Computed values

Within r2SCAN meta-GGA, rhombohedral Ba2SrReO6 [R-3, #148] is found to have a calculated direct gap Eg^dir of 0.25 eV and a calculated E_gap with SO coupling of 0.07 eV.
Within r2SCAN meta-GGA, rhombohedral Hf2WGa3 [R-3m, #166] is found to have a crystal density of 12.20 g/cc, an average nearest-neighbor distance of 2.757 Å, a length of lattice vector a of 5.227 Å, a c lattice constant of 12.95 Å and an average nearest-neighbor distance at the 6-coordinate Ga site of 2.620 Å.
Within DFT-LDA, orthorhombic NbW2CN2 [Amm2, #38] is found to have a DOS within ~0.2 eV of EF of 0.341 states/eV per atom.
hexagonal HfVCAs [P6_3mc, #186] was studied in r2SCAN meta-GGA, where its imaginary part of the interband dielectric function at 3 eV equals 13 and its imaginary part of the interband dielectric function at 5 eV equals 13.
Within r2SCAN meta-GGA, MoWO6 [P4/n] is found to have a V/N of 13.6 Å³ per atom.
Within r2SCAN+U shifted to the HSE06 gap, monoclinic SnV(PO4)2 [P2_1/m, #11] is found to have a RI at 589 nm (vibration direction 35° from a) of 1.77, a 589 nm refractive index for polarization 34° off the c-axis of 1.76 and a n (λ = 589 nm, E at 9° to b) of 1.91.
Within r2SCAN+rVV10 with HSE06 band edges, Sn incorporated on the Sb sublattice in orthorhombic Sr5Al2Sb6 [Pnma, #62] (4c site at fractional coordinates (0.5, 0.25, 0.91), growth optimized for forming this defect) is found to have an energy of formation for net charge +2 with the electron chemical potential at the VBM of 1.40 eV, an energy of formation for net charge +1 with the electron chemical potential at the VBM of 1.03 eV, an energy of formation for net charge 0 with the electron chemical potential at the VBM of 0.94 eV and an energy of formation for net charge -1 with the electron chemical potential at the VBM of 1.22 eV.
Within r2SCAN meta-GGA, the dilute limit of Ga doping in fcc copper (remark: it replaces Cu) is found to have an impurity solution energy relative to its pure element of -0.36 eV, a solution enthalpy at the solid solubility limit of 0.08 eV, a solute misfit volume of 2.6 Å³ per solute atom and an E_bind of the solute with its most strongly bound neighboring vacancy of 0.15 eV.